Simulation summary

PET-OMat-S (machine-learned potential) gives orthorhombic tridymite (O2Si) (space group C2221) a cell volume V of 375.2 Å³, a number of atoms in the cell of 24 and a volume per atom of 15.63 Å³.
r2SCAN gives Pb3Cd2S5 (space group R-3m) a unit cell volume (hexagonal axes, 30 atoms) of 718.3 Å³.
PBEsol gives N2O3Sc6 (space group C2/m) a cell volume (Z = 2) of 264.1 Å³.
PBE gives AlSb (space group F-43m) a volume of the conventional unit cell (8 atoms) of 242.8 Å³.
r²SCAN+rVV10 gives LaNa3S3 (space group Pm-3m) a unit cell volume (7 atoms) of 188.3 Å³.
r2SCAN predicts that CoIn3Lu8 (space group P63mc) has a unit-cell volume of 598.8 Å³ and a number of formula units Z of 2.
r²SCAN+rVV10 predicts that Ba2RhGa (space group R3m) has a unit cell volume (hexagonal axes) of 438.1 Å³ and a number of formula units Z of 3.
rVV10 predicts that Cu2CdSnO4 (space group P4mm) has a unit cell volume (8 atoms) of 116.4 Å³ and a volume per atom of 14.55 Å³.
r²SCAN+rVV10 gives AsCd2P3Si2 (space group C2) a unit-cell volume of 346.6 Å³ and a number of formula units Z of 2.
r2SCAN predicts that CoGa5Lu3 (space group P-62m) has a volume of the unit cell of 161.5 Å³ and a number of atoms in the cell of 9.
PW91 predicts that rock-salt NV has a unit cell volume of 70.23 Å³ and a number of atoms in the cell of 8.
PET-MAD-S 1.6 (machine-learned potential) gives Au2TiZn2 (space group Cmcm) a unit-cell volume of 318.1 Å³, a number of atoms in the cell of 20 and a volume per atom of 15.91 Å³.
PBE predicts that Na2O2Pt (space group Immm) has a volume of the conventional unit cell (Z = 2) of 141.6 Å³.
PBEsol gives Sr2HfTiO6 (space group P4/mmm) a volume of the unit cell of 128.4 Å³ and a number of atoms in the cell of 10.
r²SCAN+D3(BJ)-ATM gives vacancy-ordered double perovskite Rb2PtCl6 (space group Fm-3m) a unit-cell volume (Z = 4) of 965.2 Å³.
PET-OMAD-S (machine-learned potential) predicts that BiTi3 (space group Pm-3n) has a volume of the unit cell (Z = 2) of 143.4 Å³.